{"compound": "rhombohedral KCuCl₂", "space_group": "R3̄m", "method": "DFT-LDA", "cell volume (hexagonal axes, 12 atoms) [Å³]": 385.0, "volume per atom [Å³]": 32.09}